DFT results

Within r2SCAN meta-GGA, Ba2CaPt7Al2 (space group R-3m) is found to have a zz component of the Ba electric-field-gradient tensor in its principal axis system of -2.72 ×10²¹ V/m², a (Vxx − Vyy)/Vzz at the Ba site of 0.00, a magnitude of the Ba quadrupole coupling constant of 15.5 MHz, a highest pure quadrupole resonance frequency of barium of 7.77 MHz, a zz component of the Ca electric-field-gradient tensor in its principal axis system of 2.09 ×10²¹ V/m² and a (Vxx − Vyy)/Vzz at the Ca site of 0.00.
In_Si–Se_Si in Si was studied in HSE06 hybrid DFT (remark: at or just beyond a band edge in HSE06), where its trap level Et − Ev (1−/0) equals 1.23 eV and its trap depth Ec − Et (1−/0) equals -0.09 eV.
Within r2SCAN meta-GGA, Ca4Au3Sn (space group R-3m) is found to have a mean imaginary part of the interband dielectric function from 800 to 2500 nm of 34.
Within r2SCAN meta-GGA, the (100) surface of Heusler Rh2CuSn (space group Fm-3m) (ending in half a plane of CuSn over 2 Rh) is found to have a shift of the outer Cu atoms toward the vacuum, relative to the slab midplane of -0.14 angstrom and a shift of the outer Sn atoms toward the vacuum, relative to the slab midplane of -0.22 angstrom.
Y4InSnN2 (space group P-6m2) was studied in r2SCAN meta-GGA, where its calculated band-gap energy equals 0.00 eV.
The point defect V_Bi in Bi3O2S3 (space group I4/mmm) (site 4e at 0 0 0.21, in the growth that favours it most) was studied in r2SCAN+rVV10 with HSE06 band edges (remark: further charges may be stable), where its defect formation energy at the valence band maximum (q = -3) equals 2.09 eV.
Within r2SCAN meta-GGA, MgS (space group P63mc) is found to have an electron effective mass mn* (density of states) of 0.28 m₀, a CB effective density of states at 300 K of 3.7e+18 cm⁻³, an energy of the next conduction band above the lowest one of 1.17 eV, an effective mass of holes of 1.9 m₀, a density-of-states mass md* for holes of 2.6 m₀ and an effective valence band density of states (300 K) of 1.1e+20 cm⁻³.
Hf2TiNiRh2Al3 (space group Amm2) was studied in r2SCAN meta-GGA (remark: metallic, and in good metals electrons carry most of the heat), where its K/G equals 2.34, its longitudinal speed of sound equals 5.42 km s⁻¹, its transverse sound velocity equals 2.83 km s⁻¹, its mean sound velocity vm equals 3.16 km s⁻¹, its Debye temperature θD equals 375 K and its minimal lattice thermal conductivity (k_min) equals 0.98 W m-1 K-1.
Within r2SCAN+SOC, Ti5Bi (space group Cmmm) is found to have a MCA constant of 0.12 MJ/m³ and a magnetic anisotropy energy (MAE) of 0.082 meV per magnetic atom.
Ba on Cs's site in Cs3Tb2DyS6 (space group C2/m) (site 4g at 0 0.33 0) was studied in r2SCAN+rVV10 with HSE06 band edges (remark: 4f levels left out), where its trap level Et − Ev (0/1+) equals 2.95 eV and its trap depth Ec − Et (0/1+) equals 0.05 eV.
Within r2SCAN meta-GGA, Fe15Si (space group Pm-3m) is found to have a L* of 77, an a* (CIELAB colour) of 1, a yellowness (b*) of 3 and a C* value in CIELAB color space of 3.
Within r2SCAN+rVV10, Ga2Se2S (space group Imm2) is found to have a magnetization M of 0.00 μB/atom.
Within r2SCAN meta-GGA, Zr12ScAl5N6 (space group P-62m) is found to have a mean atomic volume of 16.7 Å^3/atom.
Within r2SCAN+rVV10, FeInTe2 (space group Fdd2) is found to have a magnetization M of 0.00 μB/atom.
Pb3SnTe3S (space group Cm) was studied in r2SCAN meta-GGA, where its mean atomic volume equals 32.7 Å^3/atom.
Within r2SCAN+SOC, holes in Sr3TeS2 (space group P-3m1) is found to have a maximum S²σ/τ at 300 K of 4.1 ×10¹⁰ W/(m K² s), a maximum S²σ/τ at 600 K of 7.8 ×10¹⁰ W/(m K² s) and a maximum S²σ/τ at 900 K of 12 ×10¹⁰ W/(m K² s).
The point defect v_V in zircon-type LuVO4 (space group I41/amd) was studied in r2SCAN with HSE06 band edges (remark: further charges may be stable), where its number of unpaired spins in charge state -4 equals 1 and its number of unpaired spins in charge state -5 equals 0.00.
Within r2SCAN+rVV10 shifted to the HSE06 gap, CuC10N2H8I2Cl2 (space group P-1) is found to have a refractive index at 589 nm for light polarized at 22° to a of 1.74, a 589 nm refractive index along an indicatrix axis inclined at 10° to b of 1.92 and a refractive index at 16° from [001] at a wavelength of 589 nm of 2.14.
Ru5Ir (space group P4/mmm) was studied in r2SCAN meta-GGA, where its calculated band-gap energy equals 0.00 eV.
Within r2SCAN meta-GGA, Sr2ZnGa3Al4 (space group P-4m2) is found to have a mean imaginary part of the interband dielectric function from 800 to 2500 nm of 24.
PdZr2Te4 (space group C2/m) was studied in r2SCAN+rVV10, where its C46 equals 5.2 GPa.
Li(NH3)2Br (space group C2/c) was studied in r2SCAN+rVV10, where its distance between the nearest nitrogen and hydrogen atoms equals 1.02 angstrom, its distance between the nearest lithium and nitrogen atoms equals 2.03 angstrom and its distance between the nearest lithium and bromine atoms equals 2.47 angstrom.
Within HSE06 hybrid DFT, BaBiNbO6 (space group P-31c) is found to have a high-frequency dielectric constant of 4.03, a refractive index of 2.01, a refractive index anisotropy (Δn) of 0.386, a normal-incidence reflectance below the band gap of 0.112 and an αe of 17.9 Å³ per formula unit.
Within DFT (PBEsol), Mn2SnPb3 (space group Fmm2) is found to have a maximum first-shell bond length around manganese of 2.940 angstrom.